PBEsol+U gives O3 Ti1 Y1 (space group P63/mmc, No. 194) a net moment of 0.22 μB/formula unit.
r²SCANh predicts that As4 Si1 Sn1 Zn2 (space group I-4, No. 82) has a net moment of 0.00 μB/formula unit.
DFT-r2SCAN gives In5 N11 Zr8 (space group P-3m1, No. 164) a net moment of 0.00 μB/formula unit.
DFT-r2SCAN gives Br4 Mg1 Zn1 (space group P21/c, No. 14) a net moment of 0.00 μB/formula unit.
DFT-r2SCAN predicts that ErRu2Si2 (space group I4/mmm) (remark: other calculations of this phase find no net moment) has a net moment of 3.00 μB/formula unit.
r²SCAN+rVV10 predicts that Ag1 Ga1 Se3 Zn1 (space group Cm, No. 8) has a net moment of 0.00 μB/formula unit.
B3LYP predicts that Ag1 La1 Mo2 O8 (space group I-4, No. 82) has a net moment of 0.00 μB/formula unit.
r²SCAN+rVV10 gives F6 Si1 Tl2 (space group Fm-3m, No. 225) a net moment of 0.00 μB/formula unit.